Simulation summary

1. Ba3ZnPtO6 (R-3c), Pt vacancy: r2SCAN with HSE06 band edges (remark: further charges may be stable) emission bandwidth at 300 K for electron capture by a center of charge -3 0.58 eV
2. Al6Ge5 (R-3c, no. 167), vacant Ge site (VGe), site 18e at 0.35 0 0.25: r2SCAN with HSE06 band edges emission bandwidth at 300 K for electron capture by a center of charge 0 0.20 eV
3. TiSnO3 (I4/m, no. 87), vacant O site (VO), site 8h at 0.05 0.76 0: r2SCAN+rVV10 with HSE06 band edges (remark: further charges may be stable; By its imaginary polar vibration the perfect crystal would distort at 0 K, and these numbers are for the undistorted form) full width at half maximum of the emission band at 300 K for hole capture at charge +1 0.57 eV
4. platinum tetrafluoride (PtF4) (Fdd2, no. 43), substitutional O impurity at the F site (OF), site 16b at 0.12 0.09 0.26: r2SCAN with HSE06 band edges full width at half maximum of the emission band at 300 K for hole capture at charge -1 0.29 eV
5. Ge4Se3S (P-1, no. 2), substitutional F impurity at the Se site (FSe), site 2i at 0.3 0.81 0.85: r2SCAN+rVV10 with HSE06 band edges full width at half maximum of the emission band at 300 K for hole capture at charge -1 0.24 eV
6. Ba2Zr7O16 (R-3, no. 148), antisite Ba on the Zr sublattice (BaZr), site 18f at 0.0 0.37 0.88: r2SCAN with HSE06 band edges (remark: further charges may be stable) emission bandwidth at 300 K for electron capture by a center of charge -1 0.75 eV
7. chalcopyrite BeSnAs2 (I-42d), As on Sn's site: r2SCAN with HSE06 band edges emission bandwidth at 300 K for electron capture by a center of charge +1 0.22 eV
8. KNdS2 (R-3m, no. 166), antisite K on the Nd sublattice (KNd): r2SCAN+rVV10 with HSE06 band edges (remark: further charges may be stable) emission bandwidth at 300 K for electron capture by a center of charge -1 0.42 eV
9. SrLaMgTaO6 (Pc, no. 7), vacant O site (VO), site 2a at 0.0 0.48 0.79: r2SCAN with HSE06 band edges full width at half maximum of the emission band at 300 K for hole capture at charge +1 0.62 eV
10. Sr4Hf3SnO12 (P-1, no. 2), vacant Sr site (VSr), site 2i at 0.5 0.03 0.25: r2SCAN with HSE06 band edges (remark: further charges may be stable) emission bandwidth at 300 K for electron capture by a center of charge -1 0.66 eV
11. 8H-ZnS (P63mc), Cu on Zn's site, site 2b at 1/3 2/3 0.12: r2SCAN with HSE06 band edges emission bandwidth at 300 K for electron capture by a center of charge 0 0.27 eV
12. Li5ReO6 (C2/m, no. 12), substitutional Zn impurity at the Li site (ZnLi), site 4g at 0 0.32 0: r2SCAN with HSE06 band edges (remark: further charges may be stable) full width at half maximum of the emission band at 300 K for hole capture at charge 0 0.64 eV